[DFT (r2SCAN)] Ti12AgIn3 intermetallic (P4/mmm): formation energy per atom = -0.12 eV atom⁻¹